Q: What does r²SCAN+SOC give for mobile holes (h⁺) in tungsten sulfoselenide (space group No. 164) (remark: The undoped crystal's own electrons and holes change the coefficient by 10 μV/K or more up to 10¹⁸ per cm³ at 600 K and up to 10¹⁹ at 900 K, and the second set's often at heavier doping and lower temperature too. Those values hang on the gap, and on giving electrons and holes the same relaxation time. r2SCAN usually makes a gap too narrow. HSE06 gives these bands a gap of 0.96 eV)?
A: The Seebeck coefficient at 600 K and a carrier concentration of 1e+18 cm⁻³ is 558 μV/K, the Seebeck coefficient at 600 K and a carrier concentration of 1e+19 cm⁻³ is 377 μV/K, the Seebeck coefficient at 600 K and a carrier concentration of 1e+20 cm⁻³ is 189 μV/K and the Seebeck coefficient at 600 K and a carrier concentration of 1e+21 cm⁻³ is 59 μV/K.